r²SCAN gives the Rh3Li2Si5(101) surface (Ibam, no. 72) a work function φ of 4.3 eV. r2SCAN with spin–orbit coupling gives AuPS2 (Pm, no. 6) a r2SCAN gap with SOC of 0.80 eV. r²SCAN gives the (001) surface of Mg2Ta2O7 (P-1) (ending in half a plane of O over O and Mg) a surface energy γ of 1.1 J/m2. r²SCAN predicts that CaLaAuGa (P4/nmm) has a mass per unit volume of 7.265 g cm⁻³ and an average nearest-neighbor distance of 3.190 Å. r²SCAN predicts that ZrZn on CdSe(10-10) has an interfacial energy γ of -0.31 J/m2. r²SCAN predicts that InCo2Zr2 (P4/mbm, no. 127) has an antiferromagnetic ordering temperature of 436 K, a mean-field estimate of the ordering temperature of 717 K, a Curie–Weiss temperature of 306 K, a magnon band width of 687 meV and a spin-wave velocity vsw (maximum) of 87 km s⁻¹. r²SCAN gives TiPb3O5 (P2_1, no. 4) an electron density-of-states effective mass of 1.8 m0, a CB effective density of states at 300 K of 5.9e+19 per cm³, an energy separation to the next conduction band of 0.23 eV, a hole effective mass of 1.7 m0, a hole density-of-states effective mass of 1.6 m0 and an effective density of states for holes at T = 300 K of 5e+19 per cm³. r2SCAN+rVV10 shifted to the HSE06 gap predicts that ZnBaSe2 (Pmc2_1, no. 26) has a n (E ∥ a, λ = 589 nm) of 2.77, a refractive index nb at 589 nm of 2.80 and a RI at 589 nm (along c) of 2.72.